Computed values

crystal	symmetry	system	functional	WF [eV]
Th-Ni compound ThNi₃	R-3m, No. 166	(01-15) facet, spin-restricted	r2SCAN+rVV10	3.32
Hf2SBr2	P63/mmc	(0001) surface	r2SCAN+D4	3.03
barium scandium bismuth sulfide BaSc₂Bi₂S	P4/mmm, No. 123	(100) facet, terminated by a half layer of ScBi₂, with BaScS beneath	r2SCAN+rVV10	4.04
Ho-Fe-Al compound HoFe₄Al₈	I4/mmm, No. 139	(110) facet, terminated by 2 Al, with 2 Al and HoFe₂ beneath	DFT (r2SCAN)	4.50
Hg2CdTe3	Cc	(001) surface, ending in 3 Te over Hg2Cd	r2SCAN+rVV10	6.04
V-W compound V₄W₅	C2/m, No. 12	(010) facet, 6.5 Å thick film	r2SCAN+SOC	4.90
Zr-Zn compound Zr₂Zn	I4/mmm, No. 139	(102) facet	DFT (r2SCAN)	3.74
Hf-Os-Cu compound Hf₃OsCu₂	P-3m1, No. 164	(11-20) facet	DFT (r2SCAN)	4.12
scandium telluride Sc₃Te	Cmcm, No. 63	(021) facet, Sc-terminated, with ScTe beneath	DFT (r2SCAN)	3.44
Sr-Cu compound Sr₂Cu	C2/m, No. 12	(010) facet, 4.3 Å thick film	vdW-DF3-opt2	2.79
La-Au-Ga-Al compound La₂AuGaAl₆	P4mm, No. 99	(001) facet, La-terminated, with Al beneath	DFT (r2SCAN)	2.48
hafnium titanium nickel antimonide HfTi₂Ni₄Sb₄	I-42m, No. 121	(110) facet, Ni-terminated, with Ti₂Sb₂ beneath	DFT (r2SCAN)	4.27